Simulation summary

Calculations on monoclinic Bi2AsS2 [#12] with HSE06 yield a unit cell volume (20 atoms) of 525.3 Å³ and a volume per atom of 26.27 Å³.
With r²SCAN, we obtain for cubic Sr2ZrRuO6 [#225] a conventional cell volume of 523.9 Å³ and a number of formula units Z of 4.
With PBEsol, we obtain for MgO [R3m] a cell volume V (hexagonal axes) of 214.4 Å³, a number of atoms in the cell of 18 and a volume per atom of 11.91 Å³.
With PBEsol, we obtain for orthorhombic BaCu [#62] a conventional cell volume of 244.0 Å³ and a number of atoms in the cell of 8.
Calculations on Ca2Rh3Sn5 [Cmc21] with r²SCAN yield a unit cell volume of 850.0 Å³ and a number of formula units Z of 4.
Calculations on monoclinic ordered Ta0.5Nb0.5Co [#11] with MACE-MPA-0 (machine-learned potential) yield a volume of the unit cell (8 atoms) of 114.8 Å³.
With PBE, we obtain for cubic Te [#221] a cell volume V of 32.78 Å³ and a number of atoms in the cell of 1.
Calculations on cubic ordered BaMg0.25Cd0.75 [#229] with r²SCAN yield a volume of the unit cell (16 atoms) of 621.8 Å³.
With r²SCAN, we obtain for tetragonal Th2Pd [#140] a cell volume (12 atoms) of 319.4 Å³ and a volume per atom of 26.62 Å³.
Calculations on monoclinic SrMg3Ge8O20 [#6] with rigid-ion Morse (force field) yield a unit cell volume (32 atoms) of 344.4 Å³.
Calculations on monoclinic Mg3AuGa3 [#12] with r²SCAN yield a cell volume V of 529.2 Å³, a number of atoms in the cell of 28 and a volume per atom of 18.90 Å³.
Calculations on wurtzite HgS with SOGGA yield a volume of the conventional unit cell of 100.7 Å³, a number of formula units Z of 2 and a volume per atom of 25.18 Å³.